formula  space group  method  result
SrIn3  Pmmn  r2SCAN  volume of the conventional unit cell 234.1 Å³; number of atoms in the cell 8; volume per atom 29.26 Å³
FeSi-type PtAl  -  SevenNet-0 (machine-learned potential)  volume of the conventional unit cell 118.9 Å³; number of atoms in the cell 8
CaHg2CdF8  I-4m2  r2SCAN  volume of the conventional unit cell (24 atoms) 329.8 Å³
LiBiSb7InTe14  Pm  MACE-MPA-0+D3(BJ) (machine-learned potential)  volume of the conventional unit cell (Z = 1) 742.8 Å³; volume per atom 30.95 Å³
ScFeH4  P4/mmm  r2SCAN  volume of the conventional unit cell 44.40 Å³; number of formula units Z 1
Al5C3N  P63mc  PET-OMat-S (machine-learned potential)  volume of the conventional unit cell 207.0 Å³; number of formula units Z 2; volume per atom 11.50 Å³
rock-salt yttrium arsenide  Fm-3m  PBEsol  volume of the conventional unit cell (Z = 4) 190.0 Å³
AgCd  Fd-3m  PBE  volume of the conventional unit cell 304.0 Å³; number of formula units Z 8